Calculations on Ti(CO3)2 (space group R-3) with r2SCAN+rVV10 yield a total spin moment of 0.00 μB per formula unit.